First-principles data

r2SCAN, intrinsic part, bands filled at 300 K run on Al2Pt5O4 (R3m) finished: collinear spin Hall conductivity from r2SCAN with spins parallel to the spin current = 655 ħ/e S/cm, spin Hall conductivity σSH from the r2SCAN meta-GGA = 556 ħ/e S/cm
r2SCAN, intrinsic part, bands filled at 300 K run on Hf3Si2 (P4/mbm) finished: collinear spin Hall conductivity from r2SCAN with spins parallel to the spin current = 10 ħ/e S/cm, spin Hall conductivity σSH from the r2SCAN meta-GGA = -300 ħ/e S/cm